Calculated properties

Formula; Symmetry; Method; Lu 5d partial density of states at the Fermi level per eV per Lu atom; Lu 4f partial density of states at the Fermi level per eV per Lu atom; Ni 3d partial density of states at the Fermi level per eV per Ni atom
LuNi2Be3; P6/mmm; r²SCAN; 0.56; 0.006; 0.42